{"formula": "RbPdH", "sg": "Cmcm", "xc": "DFT-r2SCAN", "energy relative to competing phases [meV per atom]": -9}
{"formula": "NaCaAlF6", "sg": "P-6c2", "xc": "DFT-r2SCAN", "energy relative to competing phases [meV per atom]": 39}
{"formula": "SrCuSbF", "sg": "P4/nmm", "xc": "r2SCAN+rVV10", "energy relative to competing phases [meV per atom]": 44, "D(EF) [per eV per atom]": 0.22}
{"formula": "Cs4Al3F13", "sg": "P4/mmm", "xc": "DFT-r2SCAN", "energy relative to competing phases [meV per atom]": 39}
{"formula": "Y3CI3", "sg": "P-31m", "xc": "DFT-r2SCAN", "energy relative to competing phases [meV per atom]": 51}
{"formula": "BeHF", "sg": "P-1", "xc": "r2SCAN+rVV10", "energy relative to competing phases [meV per atom]": 38}
{"formula": "Mg(OH)2·H2O", "sg": "P1", "xc": "r2SCAN+rVV10", "energy relative to competing phases [meV per atom]": 26}
{"formula": "CsZnAs", "sg": "Cmce", "xc": "r2SCAN+rVV10", "energy relative to competing phases [meV per atom]": 6}
{"formula": "CaMn4O8", "sg": "C2/m", "xc": "r2SCAN+U", "energy relative to competing phases [meV per atom]": 37}
{"formula": "NaCuVF6", "sg": "Pc", "xc": "DFT-r2SCAN", "energy relative to competing phases [meV per atom]": 14}
{"formula": "BaGeCl4", "sg": "P21", "xc": "vdW-DF-cx", "energy relative to competing phases [meV per atom]": 3}
{"formula": "Nb2Rh6B", "sg": "R-3m", "xc": "DFT-r2SCAN", "energy relative to competing phases [meV per atom]": 48, "D(EF) [per eV per atom]": 0.50}